Computed values

C2Lu3 (space group P-3m1) / optB88-vdW / unit cell volume 92.22 Å³ / number of formula units Z 1 / volume per atom 18.44 Å³